Calculated properties

NiZn$_8$ (I4/mmm) / r2SCAN / ΔE$_{hull}$ 71 meV/atom / cohesive energy (E$_{coh}$) 1.88 eV/atom / Fermi-level density of states 0.22 per eV per atom / bare linear specific-heat coefficient γ$_b$ 4.59 mJ/(mol K²) / D$_{calc}$ 8.06 g/cm³
TiInSn (Cmcm) / PBEsol+DMFT / γ 6.441 mJ/(mol K²)